Rb2TeCl4I2 (I4/m); r2SCAN; unit cell volume: 653.5 Å³; number of formula units Z: 2
Mo3Ge4Si2 (Pmmn); r2SCAN; unit cell volume: 274.9 Å³; number of formula units Z: 2; volume per atom: 15.27 Å³
SrSmAlO4 (I4mm); r2SCAN; unit-cell volume: 169.5 Å³; number of atoms in the cell: 14; volume per atom: 12.11 Å³
Nb3WSn2 (Amm2); PBEsol; cell volume: 218.8 Å³; number of formula units Z: 2
Sb2Se3 (R-3m); HSE06+D3; volume of the conventional unit cell (hexagonal axes): 381.4 Å³; number of atoms in the cell: 15; volume per atom: 25.43 Å³
L12 TiIr3 (Pm-3m); OFR2; cell volume (4 atoms): 56.71 Å³
InAlS3 (R3c); PET-OMat-S (machine-learned potential); unit cell volume (hexagonal axes, 30 atoms): 597.9 Å³
TiTaS4 (P2/m); r2SCAN; volume of the conventional unit cell (6 atoms): 122.0 Å³
InGaP2 (P3m1); PET-MAD-S 1.6 (machine-learned potential); unit cell volume: 91.80 Å³; number of formula units Z: 1
C4H12F2CuN20 (P4nc); SevenNet-l3i5+D3(BJ) (machine-learned potential); volume of the conventional unit cell (Z = 2): 710.2 Å³; volume per atom: 9.105 Å³
Sr (Im-3m); PBE; unit cell volume (2 atoms): 107.6 Å³
Zr2TiNi4As4 (Pm); r2SCAN; cell volume: 170.6 Å³; number of atoms in the cell: 11
NaRaAu (Cmcm); r2SCAN; cell volume V: 454.9 Å³; number of formula units Z: 4; volume per atom: 37.91 Å³
KLi2As (Pmmn); r2SCAN+rVV10; unit cell volume: 183.0 Å³; number of atoms in the cell: 8; volume per atom: 22.88 Å³
MgYAuPb (F-43m); PBE; unit cell volume: 377.8 Å³; number of atoms in the cell: 16; volume per atom: 23.62 Å³
Lu3Zr2N4 (P-3m1); LAK; unit cell volume (Z = 1): 132.8 Å³
PbHgCl4 (I41/a); HSE06+D3; unit cell volume (24 atoms): 644.4 Å³; volume per atom: 26.85 Å³
TiNb4Mo3 (R-3m); r2SCAN; unit cell volume (hexagonal axes, 24 atoms): 403.9 Å³
SrCa3Au4 (P3m1); PBEsol; unit-cell volume: 232.7 Å³; number of formula units Z: 1
ZnTi2O4 (Fd-3m); r2SCAN; unit cell volume: 605.4 Å³; number of formula units Z: 8
MoCu2Al (P4mm); rSCAN; conventional cell volume (4 atoms): 52.96 Å³
Y2TeSe (P4mm); r2SCAN; volume of the conventional unit cell: 107.5 Å³; number of formula units Z: 1
GeSiN2O (Cc); LDA; unit cell volume: 253.6 Å³; number of atoms in the cell: 20; volume per atom: 12.68 Å³
chalcopyrite CuGaTe2; r2SCAN; unit cell volume: 437.3 Å³; number of formula units Z: 4